Computed values

sulvanite copper niobium sulfide, V_S, defect formation energy minimized over growth conditions by r2SCAN with HSE06 band edges (remark: further charges may be stable) => formation energy (charge +1, Fermi level at VBM) 1.92 eV, formation energy (charge 0, Fermi level at VBM) 3.19 eV, formation energy (charge -1, Fermi level at VBM) 5.53 eV, formation energy (charge -2, Fermi level at VBM) 8.53 eV
orthorhombic AuLaSi2 (Cmcm) by r²SCAN => volume 21 Å3/atom